DFT results

Crystal & Space group & Method & Result \\
\hline
Sr2Pd5Ge4 & Cmce, orthorhombic & r²SCAN & 4d-projected electron count per Pd site in the occupied bands 9.3; occupied Pd 4d band centre relative to E_F -3.56 eV; 4s-projected electron count per Ge site in the occupied bands 1.5; occupied Ge 4s band centre relative to E_F -8.99 eV; 4p-projected electron count per Ge site in the occupied bands 3.0; occupied Ge 4p band centre relative to E_F -3.39 eV \\
Ti4TaZn3 & P4/mmm, tetragonal & r²SCAN & 3d-projected electron count per Ti site in the occupied bands 3.1; occupied Ti 3d band centre relative to E_F -1.32 eV; 5d-projected electron count per Ta site in the occupied bands 4.2; occupied Ta 5d band centre relative to E_F -1.46 eV; 3d-projected electron count per Zn site in the occupied bands 9.9; occupied Zn 3d band centre relative to E_F -7.23 eV \\
Zr2Ir4GaSi3 & P-4m2 & r²SCAN & 4d-projected electron count per Zr site in the occupied bands 2.9; occupied Zr 4d band centre relative to E_F -2.53 eV; 5d-projected electron count per Ir site in the occupied bands 8.1; occupied Ir 5d band centre relative to E_F -3.62 eV; 4s-projected electron count per Ga site in the occupied bands 1.1; occupied Ga 4s band centre relative to E_F -7.80 eV \\
CuNiSbS4 & Imma & r²SCAN & 3d-projected electron count per Cu site in the occupied bands 9.7; DOS-weighted average of E − E_VBM over occupied Cu 3d states -2.13 eV; 3d-projected electron count per Ni site in the occupied bands 8.5; DOS-weighted average of E − E_VBM over occupied Ni 3d states -2.55 eV; 5s-projected electron count per Sb site in the occupied bands 1.5; DOS-weighted average of E − E_VBM over occupied Sb 5s states -10.66 eV \\